Calculations on cubic NpRa2NaO6 [Fm-3m, cubic] with DFT (r2SCAN) yield a formation energy from the elements of -2.9 eV/atom.
With DFT (r2SCAN), we obtain for Mo5Si3/Ge(111) an interfacial energy of 1.34 J/m².
Calculations on Cu2MnSe4 [Imma] with hybrid DFT (HSE06) yield a calculated bandgap of 0.0 eV.
Calculations on a neutral W vacancy in tetragonal WO3 [P4/ncc] (W-rich) with DFT (r2SCAN) yield a formation energy of 13.7 eV.